[DFT (LDA)] scandium tin carbide Sc6Sn2C (space group Fm-3m): unit-cell volume (36 atoms) = 692.7 Å³
[DFT-PBE] L10 NiFe: unit-cell volume = 22.91 Å³, number of atoms in the cell = 2
[DFT-r2SCAN] titanium niobium tin boride TiNbSnB (space group P-6m2): cell volume = 129.0 Å³, number of formula units Z = 2
[DFT-PBEsol] Zn3Hg4Se2Te5 (space group R3m): conventional cell volume (hexagonal axes, Z = 3) = 1259 Å³, volume per atom = 29.98 Å³